formula, functional, VBM of HfO2 relative to GeSe [eV], CBM of HfO2 relative to GeSe [eV]
cubic HfO2(110) deposited on GeSe(100), r²SCAN+rVV10 with HSE06 band edges, -2.89, 1.21